| crystal | space group | theory | result |
|---|---|---|---|
| Ti5Ge4 | Pnma | r²SCAN | volume of the conventional unit cell (Z = 4) 574.9 Å³; volume per atom 15.97 Å³ |
| Cs2ThCl4Br2 | C2/m | SevenNet-0+D3(BJ) (machine-learned potential) | conventional cell volume 632.3 Å³; number of formula units Z 2 |